Crystal & Space group & Functional & Remark & Result \\
\hline
Y4SnSbN & Cmcm & r²SCAN+rVV10 & - & number of 5s electrons per antimony atom in filled states 1.5; occupied Sb 5s band centre relative to EF -10.14 eV; number of 5p electrons per antimony atom in filled states 3.8; occupied Sb 5p band centre relative to EF -3.34 eV; number of 2p electrons per nitrogen atom in filled states 4.1; occupied N 2p band centre relative to EF -3.99 eV \\
tetragonal TiVMn2 & No. 123 & DFT-r2SCAN & - & density of electronic states at εF 0.65 per eV per atom \\
monoclinic NaYBeF6 & No. 11 & G₀W₀@r²SCAN (with r²SCAN's spin-orbit coupling added) & - & minimum vertical band gap from one-shot GW with spin-orbit coupling 11.92 eV; smallest vertical gap minus band gap by single-shot GW including spin-orbit effects 0.10 eV \\
amorphous Si22.5Sr9.8Na8.6O59.1 & - & r²SCAN+rVV10 & a learned potential made the glass & electronic dielectric constant 2.47; static dielectric constant κ 7.44 \\